First-principles data

Within MS2, orthorhombic TaNbW2 (Imm2, #44) is found to have a unit cell volume of 132.2 Å³, a number of formula units Z of 2 and a volume per atom of 16.53 Å³.

cubic ZnTa2N4 (Fd-3m, #227) was studied in DFT-PBEsol, where its conventional cell volume (56 atoms) equals 656.7 Å³ and its volume per atom equals 11.73 Å³.